DFT results

Formula; Space group; Theory; Result
As7Na3; R3m, rhombohedral; r²SCAN+rVV10; "crystallographic density D_x 4.09 g/cc; formation energy ΔE_cp relative to the most competing phases 52 meV per atom; cohesive energy of the solid 2.77 eV atom⁻¹"
BiFeF6; R-3; r²SCAN+U; "crystallographic density D_x 5.18 g/cc; formation energy ΔE_cp relative to the most competing phases 54 meV per atom"